Simulation summary

CeF6K3 (P2_1/c) by r2SCAN+U (remark: the magnetic order is undecided) → net magnetic moment per formula unit 1.0 μB